First-principles data

We ran HSE on the Cu_i defect in amorphous strontium-titanium-oxygen (20 at.% Sr, 20 at.% Ti and 60 at.% O) (averaged over sites) (remark: this method missed its lab check; a learned potential made the glass; only 2 of 6 sites gave a value) and found that its vertical transition level (0 → +1) relative to the valence band maximum is 2.52 eV, its vertical charge transition level below the CBM, charge 0 to +1 is 2.28 eV, its vertical transition level (-1 → 0) relative to the valence band maximum is 2.65 eV and its vertical charge transition level below the CBM, charge -1 to 0 is 2.15 eV.
When the Si_Al defect in amorphous aluminum-hafnium-oxygen (25 at.% Al, 12.5 at.% Hf and 62.5 at.% O) (averaged over sites) is calculated with HSE (remark: this method missed its lab check; a learned potential made the glass; only 2 of 6 sites gave a value), the vertical transition level (0 → -1) relative to the valence band maximum is 5.55 eV and the vertical charge transition level below the CBM, charge 0 to -1 is 0.26 eV.
We ran HSE on H on O's site in amorphous Hf2Si2O5N2 (mean over sites) (remark: this method missed its lab check in oxides; a learned potential made the glass) and found that its vertical transition level (0 → +1) relative to the valence band maximum is 1.82 eV, its vertical charge transition level below the CBM, charge 0 to +1 is 2.57 eV, its vertical transition level (-1 → 0) relative to the valence band maximum is 1.23 eV and its vertical charge transition level below the CBM, charge -1 to 0 is 3.24 eV.
When the Ba_Hf defect in amorphous hafnium-oxygen (33.3 at.% Hf and 66.7 at.% O) (averaged over sites) is calculated with HSE (remark: this method missed its lab check; a learned potential made the glass), the vertical transition level (-1 → -2) relative to the valence band maximum is 3.06 eV, the vertical charge transition level below the CBM, charge -1 to -2 is 2.57 eV, the vertical transition level (-2 → -1) relative to the valence band maximum is 0.27 eV and the vertical charge transition level below the CBM, charge -2 to -1 is 5.38 eV.